Calculated properties

formula	space group	functional	result
PdIrSc2	No. 225	PBE	unit cell volume 279.2 Å³; number of atoms in the cell 16
CdBaNa2P2	No. 26	r²SCAN+rVV10	unit cell volume 295.9 Å³; number of atoms in the cell 12; volume per atom 24.66 Å³
In2Au3Pd2Ni2	No. 8	MACE-MPA-0 (machine-learned potential)	unit cell volume (Z = 2) 294.2 Å³; volume per atom 16.35 Å³
WC-type ZrSe	-	WC	unit cell volume (2 atoms) 39.70 Å³